Calculated properties

Q: What does DFT (LDA) give for Si2GeC [P-4m2]?
A: The volume of the unit cell (4 atoms) is 58.11 Å³ and the volume per atom is 14.53 Å³.